## Hf2S in P-3m1
r2SCAN results
formation energy: -1.14 eV per atom

## L12 titanium trialuminide
RPA@PBEsol results
remark: doubtful: it includes the strain energy of another functional's geometry
formation energy: -0.36 eV per atom
observed: TiAl3 (I4/mmm): formation enthalpy -34 kcal/mol